Simulation summary

formula & symmetry & method & result \\
\hline
monoclinic CsTlGeO$_4$ & P2$_1$/m & r2SCAN & distance to the next valence band 0.03 eV \\
orthorhombic HgPd$_2$PtO$_6$ & Cmmm & r2SCAN & states at the Fermi level per eV per atom of its element (Hg 5d) 0.013; states at the Fermi level per eV per atom of its element (Pd 4d) 0.22; states at the Fermi level per eV per atom of its element (Pt 5d) 0.43; states at the Fermi level per eV per atom of its element (O 2p) 0.084 \\